We ran r2SCAN on Ni15CuAl4 [P4/mmm] and found that its mean Bader atomic volume of nickel is 12.5 Å3, its mean Bader atomic volume of copper is 10.6 Å3 and its mean Bader atomic volume of aluminum is 4.9 Å3.
When cubic Ga7Sn [Fm-3m] is calculated with r2SCAN, the mean Bader atomic volume of gallium is 18.9 Å3 and the mean Bader atomic volume of tin is 22.7 Å3.
When Tl3NdPm2S6 [C2/m] is calculated with r2SCAN+rVV10, the mean Bader atomic volume of thallium is 30.3 Å3, the mean Bader atomic volume of neodymium is 19.1 Å3, the mean Bader atomic volume of promethium is 18.5 Å3 and the mean Bader atomic volume of sulfur is 30.2 Å3.
When trigonal Ag2RhBr6 [P-31m] is calculated with r2SCAN+rVV10, the mean Bader atomic volume of silver is 18.9 Å3, the mean Bader atomic volume of rhodium is 14.4 Å3 and the mean Bader atomic volume of bromine is 30.9 Å3.
We ran r2SCAN on SrCuAl2Si [I4mm] and found that its mean Bader atomic volume of strontium is 17.8 Å3, its mean Bader atomic volume of copper is 24.3 Å3, its mean Bader atomic volume of aluminum is 11.6 Å3 and its mean Bader atomic volume of silicon is 29.8 Å3.
When FeCo6 [R-3] is calculated with r2SCAN, the mean Bader atomic volume of iron is 10.7 Å3 and the mean Bader atomic volume of cobalt is 11.2 Å3.
When CsTl2ZnF5 [I4/mcm] is calculated with r2SCAN, the mean Bader atomic volume of cesium is 32.2 Å3, the mean Bader atomic volume of thallium is 27.8 Å3, the mean Bader atomic volume of zinc is 11.0 Å3 and the mean Bader atomic volume of fluorine is 15.5 Å3.
We ran r2SCAN on monoclinic HfPd2Au4 [C2/m] and found that its mean Bader atomic volume of hafnium is 12.1 Å3, its mean Bader atomic volume of palladium is 17.0 Å3 and its mean Bader atomic volume of gold is 20.3 Å3.
When monoclinic Zr8C2O [C2/m] is calculated with r2SCAN, the mean Bader atomic volume of zirconium is 19.8 Å3, the mean Bader atomic volume of carbon is 15.2 Å3 and the mean Bader atomic volume of oxygen is 10.5 Å3.
We ran r2SCAN on BaAu2Ga6 [P4/mmm] and found that its mean Bader atomic volume of barium is 26.7 Å3, its mean Bader atomic volume of gold is 26.3 Å3 and its mean Bader atomic volume of gallium is 18.0 Å3.
When monoclinic Li3Mn(PO4)2 [C2/c] is calculated with r2SCAN+U, the mean Bader atomic volume of lithium is 3.2 Å3, the mean Bader atomic volume of manganese is 8.1 Å3, the mean Bader atomic volume of phosphorus is 2.7 Å3 and the mean Bader atomic volume of oxygen is 14.4 Å3.
We ran r2SCAN+rVV10 on orthorhombic C6H8Cl2F3N3 [Cmcm] and found that its mean Bader atomic volume of carbon is 7.8 Å3, its mean Bader atomic volume of hydrogen is 2.7 Å3, its mean Bader atomic volume of nitrogen is 14.2 Å3, its mean Bader atomic volume of chlorine is 34.1 Å3 and its mean Bader atomic volume of fluorine is 15.4 Å3.